Q: What does DFT-r2SCAN give for Pd2RhSe6 in P-31m?
A: The unit cell volume (Z = 1) is 183.0 Å³.